First-principles data

TiAg3 (P63/mmc), -2% biaxial strain in the (0001) plane by GGA-PBEsol => lattice constant a 5.658 Å, lattice constant c 4.682 Å, density 9.504 g/cm³, mean distance to the nearest neighbour 2.818 Å, shortest distance from Ag to its first shell of neighbours 2.814 Å, longest distance from Ag to its first shell of neighbours 2.859 Å